Formula	Space group	Functional	Remark	Result
Hf3In2	R-3m	GGA-PBEsol	-	unit cell volume (hexagonal axes) 316.3 Å³; number of atoms in the cell 15
Pb4Se3Te	Pmmm	GFN1-xTB (tight binding)	-	unit-cell volume (8 atoms) 216.5 Å³
BaGeSi	P-6m2	SCAN	-	volume of the unit cell (3 atoms) 80.47 Å³
YRhPtSi2	P4/nmm	r²SCAN	-	unit-cell volume 167.3 Å³; number of atoms in the cell 10
Er2Pd6B	Fm-3m	r²SCAN	-	cell volume 572.0 Å³; number of atoms in the cell 36
BaSrCaWO6	P-1	r²SCAN	-	cell volume V 287.8 Å³; number of atoms in the cell 20
HfZr4Al	Amm2	GGA-PBEsol	-	unit-cell volume 253.7 Å³; number of formula units Z 2; volume per atom 21.15 Å³
PdIrTe4	P2/m	r2SCAN+rVV10	-	unit cell volume (6 atoms) 147.4 Å³; volume per atom 24.56 Å³
tetragonal NdVO4	-	GGA-PBEsol	-	unit-cell volume 344.2 Å³; number of formula units Z 4
Pa2UGe	P4/mmm	r²SCAN	-	conventional cell volume (Z = 1) 87.12 Å³
GaAl3P3As	Pmm2	r²SCAN	-	cell volume 168.0 Å³; number of formula units Z 1
FeRhNi	I4mm	GGA-PBEsol	-	unit-cell volume 70.87 Å³; number of atoms in the cell 6
Co3Si	Pmmn	r²SCAN	-	unit cell volume 84.42 Å³; number of atoms in the cell 8
MoCu	P4/nmm	EAM (force field)	doubtful: it relaxed to a cell whose proportions differ from the given one's by over 8%	volume of the unit cell (4 atoms) 58.13 Å³
Ba3Pt7Au8	P-62m	r²SCAN	-	volume of the unit cell (Z = 1) 373.0 Å³
MgHfIrZn	F-43m	PET-OMAD-S (machine-learned potential)	-	cell volume V (Z = 4) 259.9 Å³